| crystal | symmetry | theory | result |
|---|---|---|---|
| LaYPt4Sn2 | P-6m2 | r2SCAN | interband part of Im ε(ω) at a photon energy of 3 eV 9.4; interband part of Im ε(ω) at a photon energy of 5 eV 9.0 |
| LaIr₃Si₂ | P6/mmm, No. 191 | r2SCAN | interband part of Im ε(ω) at a photon energy of 0.5 eV 51; interband part of Im ε(ω) at a photon energy of 0.75 eV 17; interband part of Im ε(ω) at a photon energy of 1 eV 13; interband part of Im ε(ω) at a photon energy of 1.25 eV 12; interband part of Im ε(ω) at a photon energy of 1.5 eV 12; interband part of Im ε(ω) at a photon energy of 2 eV 17 |
| Y₃Cu₂Ga₃ | Cmcm, No. 63 | r2SCAN | interband part of Im ε(ω) at a photon energy of 3 eV 8.8; interband part of Im ε(ω) at a photon energy of 5 eV 8.0 |
| Ti3Rh2In3 | P-62m | r2SCAN | interband part of Im ε(ω) at a photon energy of 3 eV 16; interband part of Im ε(ω) at a photon energy of 5 eV 9.6 |
| Y₅In₂Si | Pbam, No. 55 | r2SCAN | interband part of Im ε(ω) at a photon energy of 0.5 eV 47; interband part of Im ε(ω) at a photon energy of 0.75 eV 41; interband part of Im ε(ω) at a photon energy of 1 eV 35; interband part of Im ε(ω) at a photon energy of 1.25 eV 30; interband part of Im ε(ω) at a photon energy of 1.5 eV 24; interband part of Im ε(ω) at a photon energy of 2 eV 15 |
| L12 Mn₃Sb | - | r2SCAN | interband part of Im ε(ω) at a photon energy of 3 eV 13; interband part of Im ε(ω) at a photon energy of 5 eV 10 |
| RhAuSn₄ | P4/mmm, No. 123 | r2SCAN | interband part of Im ε(ω) at a photon energy of 0.5 eV 53; interband part of Im ε(ω) at a photon energy of 0.75 eV 39; interband part of Im ε(ω) at a photon energy of 1 eV 34; interband part of Im ε(ω) at a photon energy of 1.25 eV 28; interband part of Im ε(ω) at a photon energy of 1.5 eV 21; interband part of Im ε(ω) at a photon energy of 2 eV 28 |
| Pd₅Cu₂Au | Immm, No. 71 | r2SCAN | interband part of Im ε(ω) at a photon energy of 3 eV 10; interband part of Im ε(ω) at a photon energy of 5 eV 5.1 |